r2SCAN+rVV10 run on La4Sb2AsTe (P2/m) finished: plasma frequency = 3.11 eV, rms Fermi velocity = 6.58 ×10⁵ m/s, resistivity times mean free path = 33.6 ×10⁻¹⁶ Ω m², lowest plasma frequency = 3.04 eV, highest plasma frequency = 3.15 eV, resistivity times mean free path along best axis = 32.5 ×10⁻¹⁶ Ω m²
r²SCAN run on zinc monoxide, tin substituting for zinc (Sn(Zn)) (remark: at or just beyond a band edge in HSE06) finished: transition level above valence band (+1/0) = 1.53 eV
r²SCAN run on ScPd8Cu2 (C2/m) finished: plasma frequency = 3.67 eV, rms Fermi velocity = 3.64 ×10⁵ m/s, resistivity times mean free path = 15.8 ×10⁻¹⁶ Ω m², lowest plasma frequency = 3.05 eV, highest plasma frequency = 4.01 eV, resistivity times mean free path along best axis = 12.9 ×10⁻¹⁶ Ω m²
r²SCAN run on Sr2AgGa (P2_1/m) finished: absorption of a small sphere in water (400 to 700 nm) = 35 μm²/μm³, absorption of a small sphere in water (700 to 1350 nm) = 6.8 μm²/μm³
r²SCAN run on AlSnTaO6 (P-31c) finished: gap slope with pressure = 24.0 meV/GPa, computed gap slope with log volume = -5.25 eV, computed least direct gap slope with log volume = -5.98 eV, hydrostatic bulk modulus = 219 GPa
r2SCAN + SOC run on KZn4P3 (R-3m) (remark: The undoped crystal's own electrons and holes change the coefficient by 10 μV/K or more up to 10¹⁸ per cm³ at 600 K and up to 10¹⁹ at 900 K, and the second set's often at heavier doping and lower temperature too. Those values, of which some even have their sign reversed, hang on the gap, and on giving electrons and holes the same relaxation time. r2SCAN usually makes a gap too narrow. HSE06 gives these bands a gap of 1.17 eV) finished: undoped conductivity over relaxation time (600 K) = 0.015 ×10¹⁸ per Ω m s, undoped conductivity over relaxation time (900 K) = 0.26 ×10¹⁸ per Ω m s
r²SCAN run on Zr3Ni8Au (P3m1) finished: computed band gap with spin-orbit coupling = 0.00 eV
r²SCAN run on Pa2N3F (C2/m) finished: electrons per atom (filled shells, F 2p) = 5.4, band centre from the valence band top (filled shells, F 2p) = -6.47 eV